Computed values

Within DFT-r2SCAN, the point defect V_Mn[0] in manganese ruthenium arsenide MnRuAs2 (Pmn21) is found to have a change in total supercell magnetisation on introducing a vacancy of -5.32 μB.
Li4AsF (Cmc21) was studied in DFT-r2SCAN, where its principal EFG component V_zz at the As site equals 4.08 ×10²¹ V/m², its arsenic electric field gradient (EFG) asymmetry parameter equals 0.36, its magnitude of e²qQ/h at the As site equals 30.7 MHz, its highest As NQR frequency equals 15.7 MHz, its principal EFG component V_zz at the F site equals 0.56 ×10²¹ V/m² and its fluorine electric field gradient (EFG) asymmetry parameter equals 0.62.
Ag2GeSbS4 (Pmn21) was studied in DFT-r2SCAN, where its mean Bader basin volume V_Bader of Ag equals 21.7 Å3, its mean Bader basin volume V_Bader of Ge equals 13.7 Å3, its mean Bader basin volume V_Bader of Sb equals 28.2 Å3 and its mean Bader basin volume V_Bader of S equals 26.2 Å3.
Np3Te4 (I-43d) was studied in DFT-r2SCAN, where its formation energy from the elements equals -1.36 eV per atom.
Interstitial Cu in ZnSO4 (Pnma) was studied in DFT-HSE06 (remark: further charges may be stable; By its imaginary polar vibration the perfect crystal would distort at 0 K, and these numbers are for the undistorted form), where its trap level E_t − E_v (2+/+) equals 2.37 eV and its trap depth E_c − E_t (2+/+) equals 3.86 eV.
the yttrium scandium selenide Y2ScSe4 (Imma) was studied in r2SCAN+rVV10, where its spectral width of the indefinite-permittivity range equals 0.06 eV and its mean interband ε″ (800–2500 nm) equals 0.53.
Y2MgRh4Ga3 (P-4m2) was studied in DFT-r2SCAN, where its cell volume per atom equals 18.0 Å³ per atom.
monoclinic Ga2O3(100) with a PbS(100) overlayer was studied in r2SCAN+rVV10, where its work of separation (WoS) equals 0.563 J m⁻², its minimum atom–atom distance between film and substrate equals 2.74 Å and its interface dipole potential step ΔV equals -0.771 eV.
Sr2ScAlS5 (Cmc21) (at 300 K) was studied in DFT-r2SCAN, where its median group velocity v_g of the heat carriers in the direction of maximum thermal conductivity equals 1.7 km/s and its median τ_ph (heat carriers, highest-κ direction) equals 4.8 ps.
Within r2SCAN+rVV10 with HSE06 band edges, Tb on Y's site in BaYAgSe3 (Cmcm) (in the growth that favours it most) is found to have a formation energy at the VBM for charge state 0 of 0.05 eV.
silver tetracyanoborate (P-43m) (+2.25% uniaxial strain along [111], other dimensions held) was studied in DFT-PBEsol, where its lowest zone-centre optic mode frequency (negative when imaginary) equals 66.00 cm⁻¹, its mean clamped-ion dielectric constant equals 2.574, its static refractive index n(0) averaged over directions equals 1.605 and its optical birefringence (extraordinary minus ordinary) equals 0.012.
Within LDA (VWN), Lu2N (R-3m) (on the lattice of Sc2N) is found to have a D(E) averaged from about 0.2 eV below to about 0.2 eV above E_F of 0.587 states/eV per atom and a mean Fermi velocity ⟨v_F⟩ of 3.912 10⁵ m/s.
a-Si0.9Zr0.1O1.22N0.52/4H-SiC was studied in r2SCAN with hybrid band edges (remark: a learned potential made the glass; this method failed a lab check: barrier for electrons), where its conduction band offset (Si0.9Zr0.1O1.22N0.52 relative to 4H-SiC) equals 2.279 eV.
Electrons in barium gallium oxide Ba3Ga4O9 (P-1) was studied in r2SCAN + spin-orbit coupling, where its thermoelectric power at 300 K and a carrier density of 1e+18 cm⁻³ equals -372 μV K⁻¹, its thermoelectric power at 300 K and a carrier density of 1e+19 cm⁻³ equals -184 μV K⁻¹ and its thermoelectric power at 300 K and a carrier density of 1e+20 cm⁻³ equals -55 μV K⁻¹.
Within DFT-r2SCAN, Sc4PdAgZn2 intermetallic (R-3m) is found to have a C11 of 156 GPa, a C12 of 65.8 GPa, a C13 of 54.3 GPa, a C33 of 170 GPa, a C44 of 36.1 GPa and a C14 of -13.6 GPa.
the magnesium cadmium telluride MgCd3Te4 (P3m1) (-1% uniaxial strain along [1-100]) was studied in DFT-PBEsol, where its lowest zone-centre optic mode frequency (negative when imaginary) equals 22.95 cm⁻¹.